Calculated properties

- Sr23SnNb4O32 (Cm, no. 8): HSE06 hybrid DFT cell volume V 2077 Å³, number of formula units Z 2
- Mn2SeTe (P-4m2): DFT (PBE) (remark: not the ground state) cell volume V (4 atoms) 117.5 Å³
- TiW2Ir (P4_2/mmc, no. 131): r2SCAN meta-GGA cell volume V 123.7 Å³, number of formula units Z 2
- CeScCdH7 (Pm, no. 6): r2SCAN+rVV10 cell volume V 203.8 Å³, number of atoms in the cell 20
- Co2Ni3 (I4/mmm, no. 139): DFT (PBEsol) (remark: doubtful: it relaxed to a cell whose proportions differ from the given one's by over 8%) cell volume V (Z = 2) 103.9 Å³
- ordered Hf0.5Zr0.5O2 (P-4m2, no. 115): TPSS cell volume V 67.11 Å³, number of atoms in the cell 6
- Y3Ge2 (P4/mbm, no. 127): r2SCAN+rVV10 cell volume V (10 atoms) 242.7 Å³
- Sr2Co5Cd5 (P-6m2, no. 187): SevenNet-l3i5 (machine-learned potential) cell volume V 244.7 Å³, number of formula units Z 1
- Ni3RhAl8 (Pm-3m, no. 221): DFT (PBEsol) cell volume V (12 atoms) 183.5 Å³
- SrTa2Nb2O11 (Cm, no. 8): PET-MAD-S 1.6 (machine-learned potential) cell volume V (32 atoms) 497.0 Å³
- Al2BP3O12 (C2, no. 5): r2SCAN meta-GGA cell volume V (Z = 2) 553.0 Å³
- karrooite (MgTi2O5): rigid-ion Morse (force field) cell volume V (32 atoms) 372.8 Å³, volume per atom 11.65 Å³
- AlIn2Ga9Se12 (P31m, no. 157): PET-OMAD-S+D3(BJ) (machine-learned potential) cell volume V (24 atoms) 568.6 Å³
- W4Ru3Ni (Fmmm, no. 69): SevenNet-l3i5 (machine-learned potential) cell volume V (Z = 4) 468.7 Å³, volume per atom 14.65 Å³
- TaWNi2B2 (P2_1/m, no. 11): r2SCAN meta-GGA cell volume V 126.1 Å³, number of atoms in the cell 12
- CdAs2 (I4_122, no. 98): r2SCAN+rVV10 cell volume V (Z = 4) 298.4 Å³
- Sr6CaAl4O12Te (P4/mmm, no. 123): r2SCAN meta-GGA cell volume V 335.8 Å³, number of formula units Z 1, volume per atom 13.99 Å³
- Ce2YO3 (P-3m1): SevenNet-0 (machine-learned potential) cell volume V (6 atoms) 90.23 Å³, volume per atom 15.04 Å³
- In2SbAs (P-4m2): PET-OMat-S (machine-learned potential) cell volume V 132.2 Å³, number of atoms in the cell 4
- KMgMnCl6 (C2/c, no. 15): r2SCAN+U+rVV10 cell volume V (36 atoms) 945.7 Å³
- ScTi2N2 (Immm, no. 71): r2SCAN meta-GGA cell volume V 123.4 Å³, number of atoms in the cell 10
- Cs2PdBi2 (Cmcm, no. 63): r2SCAN+rVV10 cell volume V 797.2 Å³, number of formula units Z 4
- Sc2HfCu (P4/mmm, no. 123): HSE06 hybrid DFT cell volume V 82.27 Å³, number of atoms in the cell 4
- SrScOsO6 (P312): r2SCAN meta-GGA cell volume V (9 atoms) 128.3 Å³
- Ag4FeSbO6 (C2/c): PBE+U cell volume V (Z = 4) 709.4 Å³
- NbNi4Ga4 (P6_3/mmc, no. 194): r2SCAN meta-GGA cell volume V 244.3 Å³, number of formula units Z 2, volume per atom 13.57 Å³
- Tl2Ba4Cu2HgO10 (I4/mmm, no. 139): r2SCAN meta-GGA cell volume V 643.3 Å³, number of formula units Z 2
- Sc3Pd2Ni (P4/mmm, no. 123): HSE06 hybrid DFT cell volume V (6 atoms) 103.5 Å³
- Eu2AgSi3 (Fddd, no. 70): r2SCAN meta-GGA cell volume V (Z = 16) 2136 Å³
- Y2GaSbO7 (Imma, no. 74): r2SCAN meta-GGA cell volume V 528.9 Å³, number of formula units Z 4
- L12 Pt3Zn: MACE-MPA-0 (machine-learned potential) cell volume V 60.56 Å³, number of formula units Z 1
- LaAuTe2 (P-421m): r2SCAN+rVV10 cell volume V (Z = 2) 252.9 Å³